First-principles data

We ran r²SCAN+rVV10 shifted to the HSE06 gap on BiPb2LiTe4 (P2/m) and found that its computed onset above band gap is 0.42 eV, its onset of direct absorption at 10 per μm is 1.20 eV, its direct absorption at 589 nm is 100 per μm and its efficiency of an ideal solar cell 0.5 μm thick by direct absorption is 7.6 %.

When Tl2Ac2HfS6 (C2/m) is calculated with r²SCAN+rVV10 shifted to the HSE06 gap, the computed onset above band gap is 0.67 eV, the onset of direct absorption at 10 per μm is 3.47 eV, the direct absorption at 589 nm is 0.00 per μm and the efficiency of an ideal solar cell 0.5 μm thick by direct absorption is 3.8 %.

We ran r²SCAN shifted to the HSE06 gap on BaCr10S16 (P-1) and found that its computed onset above band gap is 0.16 eV, its onset of direct absorption at 10 per μm is 2.41 eV, its direct absorption at 589 nm is 0.00 per μm and its efficiency of an ideal solar cell 0.5 μm thick by direct absorption is 17.0 %.

When Fe2H2Br7 (P1) is calculated with r²SCAN+U+rVV10 shifted to the HSE06 gap, the computed onset above band gap is 0.13 eV, the onset of direct absorption at 10 per μm is 3.08 eV, the direct absorption at 589 nm is 0.00 per μm and the efficiency of an ideal solar cell 0.5 μm thick by direct absorption is 11.7 %.

When Ga2MgTe4 (I-42m) is calculated with r²SCAN+rVV10 shifted to the HSE06 gap, the computed onset above band gap is 0.13 eV, the onset of direct absorption at 10 per μm is 2.37 eV, the direct absorption at 589 nm is 5.2 per μm and the efficiency of an ideal solar cell 0.5 μm thick by direct absorption is 28.6 %.

When WFr2F7 (C2/c) is calculated with r²SCAN+U shifted to the HSE06 gap, the computed onset above band gap is 3.44 eV, the onset of direct absorption at 10 per μm is 6.23 eV, the direct absorption at 589 nm is 0.00 per μm and the efficiency of an ideal solar cell 0.5 μm thick by direct absorption is 0.6 %.

We ran r²SCAN shifted to the HSE06 gap+SOC on Pb2CdO2At2 (C2/m) and found that its computed onset above band gap is 0.18 eV, its onset of direct absorption at 10 per μm is 2.53 eV, its direct absorption at 589 nm is 1.9 per μm and its efficiency of an ideal solar cell 0.5 μm thick by direct absorption is 20.4 %.

We ran r²SCAN shifted to the HSE06 gap on AmAl3LaO7 (P2_1) and found that its computed onset above band gap is 0.16 eV, its onset of direct absorption at 10 per μm is 2.37 eV, its direct absorption at 589 nm is 1.8 per μm and its efficiency of an ideal solar cell 0.5 μm thick by direct absorption is 25.4 %.

When Pr4K2O2Cl9 (P2_1/m) is calculated with r²SCAN+rVV10 shifted to the HSE06 gap (remark: 4f levels left out), the computed onset above band gap is 0.12 eV, the onset of direct absorption at 10 per μm is 2.30 eV, the direct absorption at 589 nm is 5.2 per μm and the efficiency of an ideal solar cell 0.5 μm thick by direct absorption is 27.5 %.

We ran r²SCAN+rVV10 shifted to the HSE06 gap on K2TlTaTe4 (I-4) and found that its computed onset above band gap is 0.25 eV, its onset of direct absorption at 10 per μm is 2.15 eV, its direct absorption at 589 nm is 7.1 per μm and its efficiency of an ideal solar cell 0.5 μm thick by direct absorption is 20.9 %.

When CuLaSrTe2S (Cmcm) is calculated with r²SCAN+rVV10 shifted to the HSE06 gap, the computed onset above band gap is 0.67 eV, the onset of direct absorption at 10 per μm is 2.83 eV, the direct absorption at 589 nm is 2.4 per μm and the efficiency of an ideal solar cell 0.5 μm thick by direct absorption is 14.5 %.

We ran r²SCAN+U+rVV10 shifted to the HSE06 gap on WTl2Br4Cl2 (C2/m) and found that its computed onset above band gap is 1.04 eV, its onset of direct absorption at 10 per μm is 3.41 eV, its direct absorption at 589 nm is 1.1 per μm and its efficiency of an ideal solar cell 0.5 μm thick by direct absorption is 9.2 %.

We ran r²SCAN shifted to the HSE06 gap on RuAlBa2O6 (R-3m) and found that its computed onset above band gap is 0.18 eV, its onset of direct absorption at 10 per μm is 3.00 eV, its direct absorption at 589 nm is 0.00 per μm and its efficiency of an ideal solar cell 0.5 μm thick by direct absorption is 7.5 %.

We ran r²SCAN+U shifted to the HSE06 gap on CaMoB2O6 (C2/c) and found that its computed onset above band gap is 0.07 eV, its onset of direct absorption at 10 per μm is 3.55 eV, its direct absorption at 589 nm is 0.00 per μm and its efficiency of an ideal solar cell 0.5 μm thick by direct absorption is 9.2 %.

When V2Se9 (C2/c) is calculated with r²SCAN+rVV10 shifted to the HSE06 gap, the computed onset above band gap is 0.18 eV, the onset of direct absorption at 10 per μm is 2.25 eV, the direct absorption at 589 nm is 3.9 per μm and the efficiency of an ideal solar cell 0.5 μm thick by direct absorption is 23.4 %.

When InPb4Sb3O13 (R3m) is calculated with r²SCAN shifted to the HSE06 gap, the computed onset above band gap is 0.61 eV, the onset of direct absorption at 10 per μm is 3.94 eV, the direct absorption at 589 nm is 0.00 per μm and the efficiency of an ideal solar cell 0.5 μm thick by direct absorption is 4.7 %.